Simulation summary

According to r²SCAN, pyroxene-type BiGaO<sub>3</sub> has a magnitude of C<sub>Q</sub>(Ga) of 16.0 MHz and a position of the highest-frequency peak in the gallium NQR spectrum of 8.20 MHz.
At the r²SCAN level, Hf3 N8 Sc3 Ta1 in R-3m, rhombohedral shows a magnitude of C<sub>Q</sub>(Hf) of 343 MHz, a position of the highest-frequency peak in the hafnium NQR spectrum of 68.8 MHz, an electric field gradient (EFG) V<sub>zz</sub> at tantalum nuclei of 0.65 ×10²¹ V/m², a quadrupole asymmetry parameter for tantalum of 0.00, a magnitude of C<sub>Q</sub>(Ta) of 49.8 MHz and a position of the highest-frequency peak in the tantalum NQR spectrum of 10.7 MHz.
According to r²SCAN, Ge3 Lu5 O1 in P6<sub>3</sub>/mcm, hexagonal has a magnitude of C<sub>Q</sub>(O) of 0.566 MHz and a position of the highest-frequency peak in the oxygen NQR spectrum of 0.170 MHz.
At the r²SCAN+rVV10 level, ordered Sn<sub>3</sub>AsTe<sub>1.5</sub>S<sub>0.5</sub> in C2/m, monoclinic shows a magnitude of C<sub>Q</sub>(S) of 3.18 MHz and a position of the highest-frequency peak in the sulfur NQR spectrum of 1.73 MHz.